Simulation summary

Task: estimate the HSE06 + spin-orbit coupling result for electrons in Mg2Nb2O7 (C2/m).
Answer: thermopower at 900 K for a doping level of 1e+18 cm⁻³ -749 μV/K, thermopower at 900 K for a doping level of 1e+19 cm⁻³ -550 μV/K, thermopower at 900 K for a doping level of 1e+20 cm⁻³ -353 μV/K and thermopower at 900 K for a doping level of 1e+21 cm⁻³ -166 μV/K

Task: estimate the HSE06 + spin-orbit coupling result for conduction-band electrons in Cu1 Ga1 Se4 Si1 (I4̄).
Answer: thermopower at 900 K for a doping level of 1e+18 cm⁻³ -537 μV/K, thermopower at 900 K for a doping level of 1e+19 cm⁻³ -346 μV/K, thermopower at 900 K for a doping level of 1e+20 cm⁻³ -197 μV/K and thermopower at 900 K for a doping level of 1e+21 cm⁻³ -106 μV/K

Task: estimate the HSE06 + spin-orbit coupling result for p-type conduction in cubic double perovskite Sr₂AlNbO₆.
Answer: thermopower at 900 K for a doping level of 1e+18 cm⁻³ 836 μV/K, thermopower at 900 K for a doping level of 1e+19 cm⁻³ 638 μV/K, thermopower at 900 K for a doping level of 1e+20 cm⁻³ 440 μV/K and thermopower at 900 K for a doping level of 1e+21 cm⁻³ 243 μV/K

Q: What does HSE06 + spin-orbit coupling give for conduction-band electrons in Ag1 As1 Ga2 Se2 (I4̄m2)?
A: The thermopower at 900 K for a doping level of 1e+18 cm⁻³ is -353 μV/K, the thermopower at 900 K for a doping level of 1e+19 cm⁻³ is -176 μV/K and the thermopower at 900 K for a doping level of 1e+20 cm⁻³ is -74 μV/K.

Task: estimate the HSE06 + spin-orbit coupling result for conduction-band electrons in Hg1 Mg1 Te2 (Pmn2₁).
Answer: thermopower at 900 K for a doping level of 1e+18 cm⁻³ -370 μV/K, thermopower at 900 K for a doping level of 1e+19 cm⁻³ -187 μV/K and thermopower at 900 K for a doping level of 1e+20 cm⁻³ -73 μV/K

Task: estimate the r2SCAN + spin-orbit coupling result for holes in GeSb2Te4 (R3m) (remark: The undoped crystal's own electrons and holes change the coefficient by 10 μV/K or more up to 10¹⁹ per cm³ at 300 K, up to 10²⁰ at 600 K and up to 10²⁰ at 900 K, and the second set's often at heavier doping and lower temperature too. Those values hang on the overlap, and on giving electrons and holes the same relaxation time. r2SCAN can close a real gap. HSE06 gives these bands no gap).
Answer: thermopower at 900 K for a doping level of 1e+18 cm⁻³ 27 μV/K, thermopower at 900 K for a doping level of 1e+19 cm⁻³ 37 μV/K, thermopower at 900 K for a doping level of 1e+20 cm⁻³ 101 μV/K and thermopower at 900 K for a doping level of 1e+21 cm⁻³ 64 μV/K

Task: estimate the HSE06 + spin-orbit coupling result for conduction-band electrons in delafossite CuGaO₂ (R3̄m).
Answer: thermopower at 900 K for a doping level of 1e+18 cm⁻³ -542 μV/K, thermopower at 900 K for a doping level of 1e+19 cm⁻³ -345 μV/K and thermopower at 900 K for a doping level of 1e+20 cm⁻³ -162 μV/K

Task: estimate the r2SCAN + spin-orbit coupling result for conduction-band electrons in K1 Nb1 S2 (P6₃/mmc) (remark: The undoped crystal's own electrons and holes change the coefficient by 10 μV/K or more up to 10¹⁸ per cm³ at 900 K, and the second set's often at heavier doping and lower temperature too. Those values hang on the gap, and on giving electrons and holes the same relaxation time. r2SCAN usually makes a gap too narrow. HSE06 gives these bands a gap of 1.29 eV).
Answer: thermopower at 900 K for a doping level of 1e+18 cm⁻³ -502 μV/K, thermopower at 900 K for a doping level of 1e+19 cm⁻³ -578 μV/K, thermopower at 900 K for a doping level of 1e+20 cm⁻³ -384 μV/K and thermopower at 900 K for a doping level of 1e+21 cm⁻³ -186 μV/K

Q: What does r2SCAN + spin-orbit coupling give for conduction-band electrons in Cd2 Mg1 Te4 Zn1 (I4̄)?
A: The thermopower at 900 K for a doping level of 1e+18 cm⁻³ is -387 μV/K, the thermopower at 900 K for a doping level of 1e+19 cm⁻³ is -202 μV/K and the thermopower at 900 K for a doping level of 1e+20 cm⁻³ is -95 μV/K.

Task: estimate the HSE06 + spin-orbit coupling result for conduction-band electrons in As1 S3 Si1 (C2/m).
Answer: thermopower at 900 K for a doping level of 1e+18 cm⁻³ -734 μV/K, thermopower at 900 K for a doping level of 1e+19 cm⁻³ -536 μV/K, thermopower at 900 K for a doping level of 1e+20 cm⁻³ -341 μV/K and thermopower at 900 K for a doping level of 1e+21 cm⁻³ -169 μV/K

Q: What does r2SCAN + spin-orbit coupling give for electrons in InOCl (Pmmn)?
A: The thermopower at 900 K for a doping level of 1e+18 cm⁻³ is -505 μV/K, the thermopower at 900 K for a doping level of 1e+19 cm⁻³ is -309 μV/K and the thermopower at 900 K for a doping level of 1e+20 cm⁻³ is -134 μV/K.

Task: estimate the r2SCAN + spin-orbit coupling result for holes in Ca2PN3 (Cmce).
Answer: thermopower at 900 K for a doping level of 1e+18 cm⁻³ 708 μV/K, thermopower at 900 K for a doping level of 1e+19 cm⁻³ 509 μV/K, thermopower at 900 K for a doping level of 1e+20 cm⁻³ 312 μV/K and thermopower at 900 K for a doping level of 1e+21 cm⁻³ 126 μV/K

Task: estimate the HSE06 + spin-orbit coupling result for conduction-band electrons in Ga1 In1 S3 Te1 Zn1 (P1).
Answer: thermopower at 900 K for a doping level of 1e+18 cm⁻³ -461 μV/K, thermopower at 900 K for a doping level of 1e+19 cm⁻³ -269 μV/K and thermopower at 900 K for a doping level of 1e+20 cm⁻³ -126 μV/K

Task: estimate the r2SCAN + spin-orbit coupling result for conduction-band electrons in phenakite (Be₂SiO₄).
Answer: thermopower at 900 K for a doping level of 1e+18 cm⁻³ -551 μV/K, thermopower at 900 K for a doping level of 1e+19 cm⁻³ -354 μV/K and thermopower at 900 K for a doping level of 1e+20 cm⁻³ -169 μV/K

Q: What does HSE06 + spin-orbit coupling give for conduction-band electrons in Cu1 S4 Sc1 Zr1 (Imma)?
A: The thermopower at 900 K for a doping level of 1e+18 cm⁻³ is -349 μV/K, the thermopower at 900 K for a doping level of 1e+19 cm⁻³ is -307 μV/K and the thermopower at 900 K for a doping level of 1e+20 cm⁻³ is -152 μV/K.

Q: What does HSE06 + spin-orbit coupling give for conduction-band electrons in As2 Ge1 Se4 (R3̄m)?
A: The thermopower at 900 K for a doping level of 1e+18 cm⁻³ is -250 μV/K, the thermopower at 900 K for a doping level of 1e+19 cm⁻³ is -410 μV/K, the thermopower at 900 K for a doping level of 1e+20 cm⁻³ is -249 μV/K and the thermopower at 900 K for a doping level of 1e+21 cm⁻³ is -135 μV/K.

Q: What does HSE06 + spin-orbit coupling give for conduction-band electrons in Ba6 S3 Se2 Te1 (C2/m)?
A: The thermopower at 900 K for a doping level of 1e+18 cm⁻³ is -637 μV/K, the thermopower at 900 K for a doping level of 1e+19 cm⁻³ is -439 μV/K, the thermopower at 900 K for a doping level of 1e+20 cm⁻³ is -245 μV/K and the thermopower at 900 K for a doping level of 1e+21 cm⁻³ is -85 μV/K.

Task: estimate the HSE06 result for conduction-band electrons in Cu1 Nd1 O1 Te1 (P4/nmm).
Answer: thermopower at 900 K for a doping level of 1e+18 cm⁻³ -746 μV/K, thermopower at 900 K for a doping level of 1e+19 cm⁻³ -548 μV/K, thermopower at 900 K for a doping level of 1e+20 cm⁻³ -350 μV/K and thermopower at 900 K for a doping level of 1e+21 cm⁻³ -159 μV/K

Task: estimate the HSE06 + spin-orbit coupling result for conduction-band electrons in Al1 In1 Sb2 (P4̄m2).
Answer: thermopower at 900 K for a doping level of 1e+18 cm⁻³ -558 μV/K, thermopower at 900 K for a doping level of 1e+19 cm⁻³ -367 μV/K, thermopower at 900 K for a doping level of 1e+20 cm⁻³ -206 μV/K and thermopower at 900 K for a doping level of 1e+21 cm⁻³ -104 μV/K

Task: estimate the r2SCAN + spin-orbit coupling result for holes in Zn2PdO4 (Imma) (remark: The undoped crystal's own electrons and holes change the coefficient by 10 μV/K or more up to 10¹⁸ per cm³ at 300 K, up to 10²⁰ at 600 K and up to 10²⁰ at 900 K, and the second set's often at heavier doping and lower temperature too. Those values, of which some even have their sign reversed, hang on the gap, and on giving electrons and holes the same relaxation time. r2SCAN usually makes a gap too narrow. HSE06 gives these bands a gap of 1.53 eV).
Answer: thermopower at 900 K for a doping level of 1e+18 cm⁻³ -128 μV/K, thermopower at 900 K for a doping level of 1e+19 cm⁻³ -104 μV/K, thermopower at 900 K for a doping level of 1e+20 cm⁻³ 115 μV/K and thermopower at 900 K for a doping level of 1e+21 cm⁻³ 155 μV/K

Q: What does r2SCAN + spin-orbit coupling give for p-type conduction in delta-Y₂S₃ (P2₁/m)?
A: The thermopower at 900 K for a doping level of 1e+18 cm⁻³ is 644 μV/K, the thermopower at 900 K for a doping level of 1e+19 cm⁻³ is 446 μV/K, the thermopower at 900 K for a doping level of 1e+20 cm⁻³ is 254 μV/K and the thermopower at 900 K for a doping level of 1e+21 cm⁻³ is 100 μV/K.

Task: estimate the r2SCAN + spin-orbit coupling result for p-type conduction in H3 K1 N1 O3 P1 (P2₁/c) (remark: The holes are so heavy that they may hop rather than move in bands, which the calculation assumes).
Answer: thermopower at 900 K for a doping level of 1e+18 cm⁻³ 843 μV/K, thermopower at 900 K for a doping level of 1e+19 cm⁻³ 645 μV/K, thermopower at 900 K for a doping level of 1e+20 cm⁻³ 446 μV/K and thermopower at 900 K for a doping level of 1e+21 cm⁻³ 244 μV/K

Task: estimate the r2SCAN + spin-orbit coupling result for p-type conduction in Cu2 S2 Te1 Zr1 (C2/m) (remark: The undoped crystal's own electrons and holes change the coefficient by 10 μV/K or more up to 10¹⁹ per cm³ at 600 K and up to 10¹⁹ at 900 K, and the second set's often at heavier doping and lower temperature too. Those values hang on the gap, and on giving electrons and holes the same relaxation time. r2SCAN usually makes a gap too narrow. HSE06 gives these bands a gap of 0.65 eV).
Answer: thermopower at 900 K for a doping level of 1e+18 cm⁻³ 121 μV/K, thermopower at 900 K for a doping level of 1e+19 cm⁻³ 157 μV/K and thermopower at 900 K for a doping level of 1e+20 cm⁻³ 142 μV/K

Q: What does HSE06 + spin-orbit coupling give for conduction-band electrons in Hf1 O3 Sr1 (P4/mbm)?
A: The thermopower at 900 K for a doping level of 1e+18 cm⁻³ is -617 μV/K, the thermopower at 900 K for a doping level of 1e+19 cm⁻³ is -420 μV/K, the thermopower at 900 K for a doping level of 1e+20 cm⁻³ is -235 μV/K and the thermopower at 900 K for a doping level of 1e+21 cm⁻³ is -91 μV/K.

Task: estimate the r2SCAN + spin-orbit coupling result for holes in Ga4SiO8 (C2/m) (remark: The holes are so heavy that they may hop rather than move in bands, which the calculation assumes).
Answer: thermopower at 900 K for a doping level of 1e+18 cm⁻³ 804 μV/K, thermopower at 900 K for a doping level of 1e+19 cm⁻³ 606 μV/K, thermopower at 900 K for a doping level of 1e+20 cm⁻³ 408 μV/K and thermopower at 900 K for a doping level of 1e+21 cm⁻³ 209 μV/K

Q: What does r2SCAN + spin-orbit coupling give for holes in BaCaZnTe3 (Cmcm)?
A: The thermopower at 900 K for a doping level of 1e+18 cm⁻³ is 626 μV/K, the thermopower at 900 K for a doping level of 1e+19 cm⁻³ is 430 μV/K, the thermopower at 900 K for a doping level of 1e+20 cm⁻³ is 242 μV/K and the thermopower at 900 K for a doping level of 1e+21 cm⁻³ is 88 μV/K.

Task: estimate the HSE06 + spin-orbit coupling result for holes in LaYCu2O2S2 (P4mm).
Answer: thermopower at 900 K for a doping level of 1e+18 cm⁻³ 736 μV/K, thermopower at 900 K for a doping level of 1e+19 cm⁻³ 538 μV/K, thermopower at 900 K for a doping level of 1e+20 cm⁻³ 341 μV/K and thermopower at 900 K for a doping level of 1e+21 cm⁻³ 156 μV/K

Q: What does r2SCAN + spin-orbit coupling give for holes in In2GeSe (I-42d) (remark: The undoped crystal's own electrons and holes change the coefficient by 10 μV/K or more up to 10¹⁸ per cm³ at 300 K, up to 10¹⁹ at 600 K and up to 10²⁰ at 900 K, and the second set's often at heavier doping and lower temperature too. Those values, of which some even have their sign reversed, hang on the gap, and on giving electrons and holes the same relaxation time. r2SCAN usually makes a gap too narrow. HSE06 gives these bands a gap of 0.43 eV)?
A: The thermopower at 900 K for a doping level of 1e+18 cm⁻³ is -80 μV/K, the thermopower at 900 K for a doping level of 1e+19 cm⁻³ is 39 μV/K, the thermopower at 900 K for a doping level of 1e+20 cm⁻³ is 303 μV/K and the thermopower at 900 K for a doping level of 1e+21 cm⁻³ is 148 μV/K.

Task: estimate the r2SCAN + spin-orbit coupling result for conduction-band electrons in Ca1 O3 Zr1 (Cmcm).
Answer: thermopower at 900 K for a doping level of 1e+18 cm⁻³ -624 μV/K, thermopower at 900 K for a doping level of 1e+19 cm⁻³ -426 μV/K, thermopower at 900 K for a doping level of 1e+20 cm⁻³ -237 μV/K and thermopower at 900 K for a doping level of 1e+21 cm⁻³ -104 μV/K

Task: estimate the HSE06 + spin-orbit coupling result for conduction-band electrons in As7 Ga8 N1 (F4̄3m).
Answer: thermopower at 900 K for a doping level of 1e+18 cm⁻³ 2 μV/K, thermopower at 900 K for a doping level of 1e+19 cm⁻³ -7 μV/K and thermopower at 900 K for a doping level of 1e+20 cm⁻³ -65 μV/K

Task: estimate the HSE06 + spin-orbit coupling result for p-type conduction in cubic perovskite KCdF₃.
Answer: thermopower at 900 K for a doping level of 1e+18 cm⁻³ 782 μV/K, thermopower at 900 K for a doping level of 1e+19 cm⁻³ 584 μV/K, thermopower at 900 K for a doping level of 1e+20 cm⁻³ 385 μV/K and thermopower at 900 K for a doping level of 1e+21 cm⁻³ 187 μV/K

Q: What does r2SCAN + spin-orbit coupling give for p-type conduction in H6 O6 Rb3 Sc1 (R3̄c) (remark: The holes are so heavy that they may hop rather than move in bands, which the calculation assumes)?
A: The thermopower at 900 K for a doping level of 1e+18 cm⁻³ is 880 μV/K, the thermopower at 900 K for a doping level of 1e+19 cm⁻³ is 682 μV/K, the thermopower at 900 K for a doping level of 1e+20 cm⁻³ is 483 μV/K and the thermopower at 900 K for a doping level of 1e+21 cm⁻³ is 285 μV/K.